DFT results

HfLu [P-6m2]
functional: WC
unit cell volume: 48.06 Å³
number of atoms in the cell: 2

Ba1 N1 Nb1 O2 [P4mm, tetragonal]
functional: GGA-PBEsol
unit cell volume (Z = 1): 71.03 Å³

Ir2 Y5 [C2/c, monoclinic]
functional: r²SCAN
unit cell volume (28 atoms): 739.2 Å³

Ca2Pt2In [C2/c]
functional: r²SCAN
unit cell volume: 452.5 Å³
number of atoms in the cell: 20

Au1 La2 Pt3 Si1 Sn3 [P1, triclinic]
functional: PET-OMat-S (machine-learned potential)
unit cell volume (10 atoms): 228.1 Å³
volume per atom: 22.81 Å³

Pb1 Te2 Zn1 [R3m, rhombohedral]
functional: LDA
unit cell volume (hexagonal axes): 393.8 Å³
number of atoms in the cell: 12

Br6 Cu1 Li3 [R3, rhombohedral]
functional: HSE
unit cell volume (hexagonal axes): 699.6 Å³
number of formula units Z: 3
volume per atom: 23.32 Å³

BaCa [R-3m]
functional: LDA
unit cell volume (hexagonal axes): 269.9 Å³
number of atoms in the cell: 6